Simulation summary

* Ni2ScB (P6222): DFT-r2SCAN Bader partial charge averaged over Sc sites 1.64 e, Bader partial charge averaged over Ni sites -0.57 e, Bader partial charge averaged over B sites -0.50 e
* Ca2AlSbO6 (P21/c), electrons: HSE06 with spin–orbit coupling S at carrier concentration 1e+18 cm⁻³ and T = 300 K -400 μV K⁻¹, S at carrier concentration 1e+19 cm⁻³ and T = 300 K -210 μV K⁻¹, S at carrier concentration 1e+20 cm⁻³ and T = 300 K -68 μV K⁻¹
* CuIrF6 (P-1), at 600 K: DFT-r2SCAN a-axis κph within one 100 nm crystallite 2.5 W/(m K), lattice thermal conductivity along the b axis within a single 100 nm grain 1.5 W/(m K), lattice thermal conductivity along the c axis within a single 100 nm grain 3.1 W/(m K)
* V2BaO6 (C222), barium vacancy defect (Va_Ba), Wyckoff site 2a, x = 0, y = 0, z = 0: r2SCAN with HSE06 band edges (remark: further charges may be stable) ε(3+/0) − Ev 1.18 eV, Ec − ε(3+/0) 3.16 eV, ε(0/2−) − Ev 1.54 eV, Ec − ε(0/2−) 2.80 eV
* HfTa2CrC3 (R3m): BEEF-vdW (remark: doubtful: it includes the strain energy of another functional's geometry) ΔHf -0.45 eV atom⁻¹
* ZrTe (P-6m2), (10-11) surface: DFT-r2SCAN surface energy σ 1.10 J/m^2
* Mn2Ba3S6 (I4/mmm): optPBE-vdW ΔHf -1.62 eV atom⁻¹
* CuPbTe2O7 (Pbcm): DFT-r2SCAN ΔE to next VB (same spin) 0.00 eV
* PdCoTeO6 (P-31c): r2SCAN+U bulk modulus 147 GPa
* Au6Y2La (Immm): DFT-r2SCAN La 5d PDOS at EF (states/eV/La atom) 0.85, La 4f PDOS at EF (states/eV/La atom) 0.11, Y 4d PDOS at EF (states/eV/Y atom) 0.80, Au 5d PDOS at EF (states/eV/Au atom) 0.044
* Al2ZnGeN4 (I-42m): HSEsol static dielectric constant κ 8.5
* Ga5Ac3SiO14 (P3): DFT-r2SCAN number of 4s electrons per gallium atom in filled states 0.5, DOS-weighted average of E − E_VBM over occupied Ga 4s states -5.10 eV, number of 4p electrons per gallium atom in filled states 0.8, DOS-weighted average of E − E_VBM over occupied Ga 4p states -3.03 eV, number of 6d electrons per actinium atom in filled states 1.0, DOS-weighted average of E − E_VBM over occupied Ac 6d states -2.50 eV